Task: estimate the optPBE-vdW result for a sheet of TaMoSe4 (Pm) (2 layers).
Answer: DOS near EF (about ±0.2 eV) 0.568 states/eV per atom

Task: estimate the rSCAN result for β-Cr2N (P-31m).
Answer: DOS near EF (about ±0.2 eV) 0.999 states/eV per atom

Q: What does DFT (PBEsol) give for dimanganese boride (I4/mcm)?
A: The DOS near EF (about ±0.2 eV) is 0.802 states/eV per atom.

Q: What does DFT (PBEsol) give for Ni5Cu intermetallic (P4/mmm)?
A: The DOS near EF (about ±0.2 eV) is 1.470 states/eV per atom, the spin polarization P close to the Fermi level is -74.53 % and the largest atomic spin magnetic moment is 0.682 Bohr magnetons.

Task: estimate the DFT (PBEsol) result for Ta3VC4 (tantalum vanadium carbide) (Pm-3m) (+1.6% axial strain in the [001] direction).
Answer: DOS near EF (about ±0.2 eV) 0.444 states/eV per atom, ΔE vs. the undeformed cell 4.373 meV/atom and tension-positive uniaxial stress 9.188 GPa

Task: estimate the r2SCAN meta-GGA result for Hg2Pb2STe3 (C2/m).
Answer: DOS near EF (about ±0.2 eV) 0.242 states/eV per atom

Q: What does DFT (PBEsol) give for Mo4Rh3Pt intermetallic (Fmm2)?
A: The DOS near EF (about ±0.2 eV) is 0.625 states/eV per atom, the Hill-averaged shear modulus GH is 167.1 GPa, the Hill-averaged Young's modulus is 422.7 GPa, the VRH Poisson's ratio is 0.265, the speed of sound (longitudinal, polycrystalline) is 6.390 km/s and the shear sound speed (polycrystalline) is 3.613 km/s.

Q: What does v2-sregTM give for BaLaTi2O6 (P4/mmm) (at 10 GPa)?
A: The DOS near EF (about ±0.2 eV) is 0.256 states/eV per atom.

Q: What does r2SCAN meta-GGA give for ZnY2Pd3 intermetallic (P4/mmm) (remark: doubtful: the k-mesh, or the interpolation on it, may be too coarse)?
A: The DOS near EF (about ±0.2 eV) is 0.456 states/eV per atom.

Q: What does DFT-LDA give for ruthenium monoaluminide (I41/amd)?
A: The DOS near EF (about ±0.2 eV) is 0.914 states/eV per atom and the ⟨vF⟩ is 3.320 10⁵ m/s.

Q: What does DFT-LDA give for W2Cr3Si (Amm2)?
A: The DOS near EF (about ±0.2 eV) is 0.694 states/eV per atom.

Task: estimate the HSE06 hybrid DFT result for Mg3Ga intermetallic (Pm-3m).
Answer: DOS near EF (about ±0.2 eV) 0.351 states/eV per atom and ⟨vF⟩ 10.61 10⁵ m/s

Q: What does DFT (PBEsol) give for NbAu4 intermetallic (I4/mmm)?
A: The DOS near EF (about ±0.2 eV) is 0.501 states/eV per atom.

Task: estimate the PBEsol+SOC result for As3BN4 (P-43m) (in the unit cell of In3BN4).
Answer: DOS near EF (about ±0.2 eV) 0.573 states/eV per atom

Task: estimate the WC result for CaMgAu2 intermetallic (P4/mmm) (strained +3.6% in shear between [100] and [001]).
Answer: DOS near EF (about ±0.2 eV) 0.397 states/eV per atom and ⟨vF⟩ 8.228 10⁵ m/s

Q: What does r2SCAN meta-GGA give for PbNb2S6 (P-31m) (on the lattice of PbRu2S6)?
A: The DOS near EF (about ±0.2 eV) is 0.517 states/eV per atom.